Ti₂PtCu₃ [Fddd] / r2SCAN / orbital-resolved DOS at EF for Ti 3d (eV⁻¹ per Ti atom) 0.90 / orbital-resolved DOS at EF for Pt 5d (eV⁻¹ per Pt atom) 0.14 / orbital-resolved DOS at EF for Cu 3d (eV⁻¹ per Cu atom) 0.088
Ca₃Cu₄Si₂ [C2/m] / r2SCAN / stiffness coefficient c44 43.9 GPa / stiffness coefficient c55 25.6 GPa / stiffness coefficient c66 16.4 GPa / stiffness coefficient c15 -10.3 GPa / stiffness coefficient c25 -5.7 GPa / stiffness coefficient c35 2.5 GPa
Sr3Zn3In [C2/m] / r2SCAN / first-neighbor distance r(Zn–Zn) 2.55 Å / Zn–In nearest-neighbor distance 2.80 Å / Sr–Zn nearest-neighbor distance 3.28 Å
BaAu₂SnSeS₃ [P1] / HSE06 / ε∞ 6.13 / index of refraction (n) 2.48 / optical birefringence 0.303 / sub-bandgap reflectance 0.180 / electronic contribution to the polarizability 32.1 Å³ per formula unit
LaYPdSe₃ [P2₁/m] / r2SCAN / electric field gradient Vzz at La 6.31 ×10²¹ V/m² / EFG asymmetry parameter η at the La site 0.94 / La quadrupolar coupling constant CQ (absolute value) 31.4 MHz / highest NQR transition frequency for La 6.09 MHz / electric field gradient Vzz at Y -1.97 ×10²¹ V/m² / EFG asymmetry parameter η at the Y site 0.65
KAg₁₁V₄O₁₆ [Pbca] / SCAN / formation energy -1.36 eV per atom
Mg₈AlSi₇As₁₆(112) slab [P-4] / r2SCAN / surface energy 0.72 J m⁻²
Y2Be2SiO7 [P-421m] / r2SCAN / Fröhlich coupling constant α for electrons 2.42 / polaron binding energy E_pol (electron) 189 meV / electron polaron effective mass 1.2 mₑ / mean energy of the longitudinal polar phonons 75 meV